When AsHf (Fm-3m, No. 225) (spin-orbit: if heavy) is calculated with Ziman's formula (on r2SCAN's electron-phonon coupling, with PBEsol's spin-orbit correction), the temperature coefficient of the phonon-limited resistivity at 300 K (r2SCAN, with any spin-orbit correction) is 0.340 % per K.
When LiHg2 (I4/mmm) is calculated with Ziman's formula (on r2SCAN's electron-phonon coupling, with PBEsol's spin-orbit correction), the temperature coefficient of the phonon-limited resistivity at 300 K (r2SCAN, with any spin-orbit correction) is 0.342 % per K.